Calculated properties

Calculations on GaMgAgTe3 [Cm, No. 8] (300 K) with r²SCAN+rVV10 yield a cutoff frequency for 50% of the phonon heat transport in 100 nm grains of 39 cm-1 and a cutoff frequency for 90% of the phonon heat transport in 100 nm grains of 90 cm-1.
With DFT (r2SCAN), we obtain for Zn2AgBO4 [I-42m, No. 121] (600 K) a cutoff frequency for 50% of the phonon heat transport in 100 nm grains of 72 cm-1 and a cutoff frequency for 90% of the phonon heat transport in 100 nm grains of 214 cm-1.
With r²SCAN+U, we obtain for MnDy2BaO5 [Pnma, No. 62] (600 K) a cutoff frequency for 50% of the phonon heat transport in 100 nm grains of 55 cm-1 and a cutoff frequency for 90% of the phonon heat transport in 100 nm grains of 271 cm-1.
With r²SCAN+U, we obtain for CrGeSbO6 [P42nm, No. 102] (600 K) a cutoff frequency for 50% of the phonon heat transport in 100 nm grains of 129 cm-1 and a cutoff frequency for 90% of the phonon heat transport in 100 nm grains of 307 cm-1.
Calculations on copper(II) aluminate [Cm, No. 8] (600 K) with DFT (r2SCAN) yield a cutoff frequency for 50% of the phonon heat transport in 100 nm grains of 76 cm-1 and a cutoff frequency for 90% of the phonon heat transport in 100 nm grains of 322 cm-1.
Calculations on Ga5CuO8 [F-43m, No. 216] (600 K) with DFT (r2SCAN) yield a cutoff frequency for 50% of the phonon heat transport in 100 nm grains of 90 cm-1 and a cutoff frequency for 90% of the phonon heat transport in 100 nm grains of 373 cm-1.
With DFT (r2SCAN), we obtain for ZnCuY2As2O2 [P-4m2, No. 115] (600 K) a cutoff frequency for 50% of the phonon heat transport in 100 nm grains of 120 cm-1 and a cutoff frequency for 90% of the phonon heat transport in 100 nm grains of 477 cm-1.
Calculations on MgAl2S4 [Fd-3m] (at 300 K) with DFT (r2SCAN) yield a cutoff frequency for 50% of the phonon heat transport in 100 nm grains of 98 cm-1 and a cutoff frequency for 90% of the phonon heat transport in 100 nm grains of 266 cm-1.
With r²SCAN+U, we obtain for SrNi2P2O8 [P-1, No. 2] (600 K) a cutoff frequency for 50% of the phonon heat transport in 100 nm grains of 64 cm-1 and a cutoff frequency for 90% of the phonon heat transport in 100 nm grains of 284 cm-1.
Calculations on α-beryllium diiodide [Ibam, No. 72] (300 K) with r²SCAN+rVV10 yield a cutoff frequency for 50% of the phonon heat transport in 100 nm grains of 61 cm-1 and a cutoff frequency for 90% of the phonon heat transport in 100 nm grains of 398 cm-1.
Calculations on tantalum tetratelluride [P4/ncc, No. 130] (300 K) with r²SCAN+rVV10 yield a cutoff frequency for 50% of the phonon heat transport in 100 nm grains of 37 cm-1 and a cutoff frequency for 90% of the phonon heat transport in 100 nm grains of 72 cm-1.
With r²SCAN+U, we obtain for TaCrSr4O8 [Cmmm, No. 65] (300 K) a cutoff frequency for 50% of the phonon heat transport in 100 nm grains of 116 cm-1 and a cutoff frequency for 90% of the phonon heat transport in 100 nm grains of 381 cm-1.
Calculations on SnBeSb2 [I-42d, No. 122] (600 K) with r²SCAN+rVV10 yield a cutoff frequency for 50% of the phonon heat transport in 100 nm grains of 53 cm-1 and a cutoff frequency for 90% of the phonon heat transport in 100 nm grains of 110 cm-1.
Calculations on calcium zirconium borate [R-3, No. 148] (300 K) with DFT (r2SCAN) yield a cutoff frequency for 50% of the phonon heat transport in 100 nm grains of 101 cm-1 and a cutoff frequency for 90% of the phonon heat transport in 100 nm grains of 224 cm-1.
Calculations on AuK3Se2 [R-3c, No. 167] (300 K) with r²SCAN+rVV10 yield a cutoff frequency for 50% of the phonon heat transport in 100 nm grains of 30 cm-1 and a cutoff frequency for 90% of the phonon heat transport in 100 nm grains of 83 cm-1.
With r²SCAN+U, we obtain for CaV2O10P2 [Fdd2, No. 43] (600 K) a cutoff frequency for 50% of the phonon heat transport in 100 nm grains of 84 cm-1 and a cutoff frequency for 90% of the phonon heat transport in 100 nm grains of 856 cm-1.
Calculations on Ge2Te3 [P-31m, No. 162] (300 K) with r²SCAN+rVV10 yield a cutoff frequency for 50% of the phonon heat transport in 100 nm grains of 34 cm-1 and a cutoff frequency for 90% of the phonon heat transport in 100 nm grains of 68 cm-1.
Calculations on BaCo3P4O14 [P21/c, No. 14] (300 K) with r²SCAN+U yield a cutoff frequency for 50% of the phonon heat transport in 100 nm grains of 58 cm-1 and a cutoff frequency for 90% of the phonon heat transport in 100 nm grains of 204 cm-1.
With DFT (r2SCAN), we obtain for CaAl4O7 [C2/c] (at 600 K) a cutoff frequency for 50% of the phonon heat transport in 100 nm grains of 101 cm-1 and a cutoff frequency for 90% of the phonon heat transport in 100 nm grains of 500 cm-1.
Calculations on β-gallium oxide hydroxide [Pmn21, No. 31] (300 K) with DFT (r2SCAN) yield a cutoff frequency for 50% of the phonon heat transport in 100 nm grains of 129 cm-1 and a cutoff frequency for 90% of the phonon heat transport in 100 nm grains of 323 cm-1.
Calculations on manganese silicon telluride [P-31c, No. 163] (600 K) with r²SCAN+rVV10 yield a cutoff frequency for 50% of the phonon heat transport in 100 nm grains of 37 cm-1 and a cutoff frequency for 90% of the phonon heat transport in 100 nm grains of 83 cm-1.
Calculations on CuCsS [Cmcm, No. 63] (300 K) with r²SCAN+rVV10 yield a cutoff frequency for 50% of the phonon heat transport in 100 nm grains of 35 cm-1 and a cutoff frequency for 90% of the phonon heat transport in 100 nm grains of 281 cm-1.
With r²SCAN+U, we obtain for vanadium(IV) oxide [Pnma, No. 62] (600 K) a cutoff frequency for 50% of the phonon heat transport in 100 nm grains of 101 cm-1 and a cutoff frequency for 90% of the phonon heat transport in 100 nm grains of 363 cm-1.
With DFT (r2SCAN), we obtain for NASICON-type magnesium titanium phosphate (600 K) a cutoff frequency for 50% of the phonon heat transport in 100 nm grains of 77 cm-1 and a cutoff frequency for 90% of the phonon heat transport in 100 nm grains of 353 cm-1.